First-principles data

We ran r2SCAN meta-GGA on CoZn (P4/nmm) and found that its reflectance (λ = 450 nm) is 53 %, its reflectance (λ = 550 nm) is 57 %, its reflectance (λ = 633 nm) is 59 % and its reflectance (λ = 650 nm) is 61 %.
We ran r2SCAN meta-GGA on NiCu<sub>6</sub>Zn<sub>5</sub> (Immm) and found that its reflectance (λ = 450 nm) is 52 %, its reflectance (λ = 550 nm) is 74 %, its reflectance (λ = 633 nm) is 80 % and its reflectance (λ = 650 nm) is 81 %.
We ran r2SCAN meta-GGA on Ca<sub>3</sub>Mg<sub>2</sub>Al<sub>9</sub> (Immm) and found that its reflectance (λ = 450 nm) is 69 %, its reflectance (λ = 550 nm) is 66 %, its reflectance (λ = 633 nm) is 62 % and its reflectance (λ = 650 nm) is 62 %.
When ordered Pt<sub>3</sub>Ga<sub>0.5</sub>Al<sub>0.5</sub> (P4/mmm) is calculated with r2SCAN meta-GGA, the reflectance (λ = 450 nm) is 68 %, the reflectance (λ = 550 nm) is 62 %, the reflectance (λ = 633 nm) is 60 % and the reflectance (λ = 650 nm) is 60 %.
We ran r2SCAN meta-GGA on PrMg<sub>3</sub> (Fm-3m) and found that its reflectance (λ = 450 nm) is 52 %, its reflectance (λ = 550 nm) is 58 %, its reflectance (λ = 633 nm) is 53 % and its reflectance (λ = 650 nm) is 55 %.
When IrPt<sub>3</sub>Ge<sub>4</sub> (Pm) is calculated with r2SCAN meta-GGA, the reflectance (λ = 450 nm) is 51 %, the reflectance (λ = 550 nm) is 49 %, the reflectance (λ = 633 nm) is 48 % and the reflectance (λ = 650 nm) is 48 %.
We ran r2SCAN meta-GGA on Y<sub>8</sub>C<sub>3</sub>NSe<sub>3</sub> (R-3m) and found that its reflectance (λ = 450 nm) is 27 %, its reflectance (λ = 550 nm) is 31 %, its reflectance (λ = 633 nm) is 31 % and its reflectance (λ = 650 nm) is 31 %.
We ran r2SCAN meta-GGA on Nb<sub>3</sub>GaCN (P-3m1) and found that its reflectance (λ = 450 nm) is 56 %, its reflectance (λ = 550 nm) is 66 %, its reflectance (λ = 633 nm) is 63 % and its reflectance (λ = 650 nm) is 63 %.
We ran r2SCAN meta-GGA on ordered SrIn<sub>3.5</sub>Ga<sub>0.5</sub> (P-4m2) and found that its reflectance (λ = 450 nm) is 69 %, its reflectance (λ = 550 nm) is 58 %, its reflectance (λ = 633 nm) is 58 % and its reflectance (λ = 650 nm) is 58 %.
When Ca<sub>2</sub>Pt<sub>4</sub>Zn<sub>3</sub>Ge (P-4m2) is calculated with r2SCAN meta-GGA, the reflectance (λ = 450 nm) is 55 %, the reflectance (λ = 550 nm) is 61 %, the reflectance (λ = 633 nm) is 63 % and the reflectance (λ = 650 nm) is 65 %.
When BaCu<sub>4</sub>SnP<sub>2</sub> (P4/mmm) is calculated with r2SCAN meta-GGA, the reflectance (λ = 450 nm) is 31 %, the reflectance (λ = 550 nm) is 42 %, the reflectance (λ = 633 nm) is 48 % and the reflectance (λ = 650 nm) is 49 %.
When Y<sub>2</sub>CuGa (Fm-3m) is calculated with r2SCAN meta-GGA, the reflectance (λ = 450 nm) is 48 %, the reflectance (λ = 550 nm) is 46 %, the reflectance (λ = 633 nm) is 51 % and the reflectance (λ = 650 nm) is 51 %.
When Sc<sub>2</sub>ZnC (P6<sub>3</sub>/mmc) is calculated with r2SCAN meta-GGA, the reflectance (λ = 450 nm) is 47 %, the reflectance (λ = 550 nm) is 45 %, the reflectance (λ = 633 nm) is 40 % and the reflectance (λ = 650 nm) is 41 %.
We ran r2SCAN meta-GGA on Sc2CrAlC (P4/mmm) and found that its reflectance (λ = 450 nm) is 44 %, its reflectance (λ = 550 nm) is 43 %, its reflectance (λ = 633 nm) is 50 % and its reflectance (λ = 650 nm) is 51 %.
When Ca2LaNi2 (C2/c) is calculated with r2SCAN meta-GGA, the reflectance (λ = 450 nm) is 50 %, the reflectance (λ = 550 nm) is 52 %, the reflectance (λ = 633 nm) is 55 % and the reflectance (λ = 650 nm) is 56 %.
We ran r2SCAN meta-GGA on Mg2Pd4AuTe (R-3m) and found that its reflectance (λ = 450 nm) is 48 %, its reflectance (λ = 550 nm) is 45 %, its reflectance (λ = 633 nm) is 49 % and its reflectance (λ = 650 nm) is 51 %.
When Mn<sub>3</sub>Ni<sub>9</sub>Ga<sub>3</sub>Al (Pm-3m) is calculated with r2SCAN meta-GGA, the reflectance (λ = 450 nm) is 48 %, the reflectance (λ = 550 nm) is 51 %, the reflectance (λ = 633 nm) is 49 % and the reflectance (λ = 650 nm) is 49 %.
When LaRh<sub>6</sub>Si<sub>4</sub> (P-6m2) is calculated with r2SCAN meta-GGA, the reflectance (λ = 450 nm) is 48 %, the reflectance (λ = 550 nm) is 53 %, the reflectance (λ = 633 nm) is 56 % and the reflectance (λ = 650 nm) is 57 %.
When YHfGe4 (Amm2) is calculated with r2SCAN meta-GGA, the reflectance (λ = 450 nm) is 50 %, the reflectance (λ = 550 nm) is 52 %, the reflectance (λ = 633 nm) is 56 % and the reflectance (λ = 650 nm) is 57 %.
When La<sub>2</sub>Ni<sub>2</sub>Cu<sub>3</sub> (C2/m) is calculated with r2SCAN meta-GGA, the reflectance (λ = 450 nm) is 53 %, the reflectance (λ = 550 nm) is 57 %, the reflectance (λ = 633 nm) is 59 % and the reflectance (λ = 650 nm) is 59 %.
When Cr2Ni9Ge (P4/mmm) is calculated with r2SCAN meta-GGA, the reflectance (λ = 450 nm) is 60 %, the reflectance (λ = 550 nm) is 65 %, the reflectance (λ = 633 nm) is 67 % and the reflectance (λ = 650 nm) is 67 %.
We ran r2SCAN meta-GGA on Ir2PdGa3 (P4/mmm) and found that its reflectance (λ = 450 nm) is 41 %, its reflectance (λ = 550 nm) is 49 %, its reflectance (λ = 633 nm) is 56 % and its reflectance (λ = 650 nm) is 57 %.
When Cu5Zn4Ga (P4/mmm) is calculated with r2SCAN meta-GGA, the reflectance (λ = 450 nm) is 57 %, the reflectance (λ = 550 nm) is 57 %, the reflectance (λ = 633 nm) is 64 % and the reflectance (λ = 650 nm) is 70 %.
When YMgPd<sub>4</sub>Ga<sub>2</sub> (R-3m) is calculated with r2SCAN meta-GGA, the reflectance (λ = 450 nm) is 37 %, the reflectance (λ = 550 nm) is 55 %, the reflectance (λ = 633 nm) is 73 % and the reflectance (λ = 650 nm) is 75 %.
When Hf4InAlC2 (P-6m2) is calculated with r2SCAN meta-GGA, the reflectance (λ = 450 nm) is 44 %, the reflectance (λ = 550 nm) is 47 %, the reflectance (λ = 633 nm) is 49 % and the reflectance (λ = 650 nm) is 49 %.
We ran r2SCAN meta-GGA on LaAlGe (I41md) and found that its reflectance (λ = 450 nm) is 42 %, its reflectance (λ = 550 nm) is 43 %, its reflectance (λ = 633 nm) is 49 % and its reflectance (λ = 650 nm) is 50 %.
We ran r2SCAN meta-GGA on ThRhH<sub>6</sub> (R-3m) and found that its reflectance (λ = 450 nm) is 16 %, its reflectance (λ = 550 nm) is 18 %, its reflectance (λ = 633 nm) is 17 % and its reflectance (λ = 650 nm) is 17 %.
We ran r2SCAN meta-GGA on Y<sub>3</sub>AuIn<sub>2</sub> (P4/mmm) and found that its reflectance (λ = 450 nm) is 56 %, its reflectance (λ = 550 nm) is 54 %, its reflectance (λ = 633 nm) is 55 % and its reflectance (λ = 650 nm) is 56 %.
When Ba<sub>5</sub>Ge<sub>2</sub>Si (I4/mcm) is calculated with r2SCAN meta-GGA, the reflectance (λ = 450 nm) is 37 %, the reflectance (λ = 550 nm) is 47 %, the reflectance (λ = 633 nm) is 44 % and the reflectance (λ = 650 nm) is 44 %.
When Cu<sub>2</sub>ZnGa (Fm-3m) is calculated with r2SCAN meta-GGA, the reflectance (λ = 450 nm) is 66 %, the reflectance (λ = 550 nm) is 65 %, the reflectance (λ = 633 nm) is 62 % and the reflectance (λ = 650 nm) is 61 %.
When SrRhPtGe<sub>2</sub> (P4/nmm) is calculated with r2SCAN meta-GGA, the reflectance (λ = 450 nm) is 46 %, the reflectance (λ = 550 nm) is 62 %, the reflectance (λ = 633 nm) is 65 % and the reflectance (λ = 650 nm) is 65 %.
When ZrRh<sub>3</sub>B (Pm-3m) is calculated with r2SCAN meta-GGA, the reflectance (λ = 450 nm) is 63 %, the reflectance (λ = 550 nm) is 45 %, the reflectance (λ = 633 nm) is 45 % and the reflectance (λ = 650 nm) is 45 %.